DFT results

[r2SCANh] sodium manganese(III) oxide (space group I4_1/amd): unit cell volume (Z = 4) = 163.8 Å³
[DFT-PBE] Ga8P6AsSb (space group Cm): volume of the unit cell = 710.7 Å³, number of formula units Z = 2
[rev-vdW-DF2] AsS2 (space group C2/m): unit cell volume = 248.4 Å³, number of formula units Z = 4
[r2SCAN+U] Sn2NiF6 (space group C2/c): unit cell volume = 574.2 Å³, number of atoms in the cell = 36
[PET-OMAD-S (machine-learned potential)] Ag5FCl4 (space group I4/mmm): unit cell volume (Z = 2) = 408.1 Å³
[DFT-r2SCAN] CaAl2C2 (space group P-3m1): unit-cell volume (5 atoms) = 64.80 Å³
[DFT-r2SCAN] AlAuCa (space group P-62m): volume of the unit cell (9 atoms) = 191.5 Å³, volume per atom = 21.28 Å³
[DFT-PBEsol] AgGaTe2 (space group I-42d) (remark: doubtful): unit cell volume (16 atoms) = 477.3 Å³, volume per atom = 29.83 Å³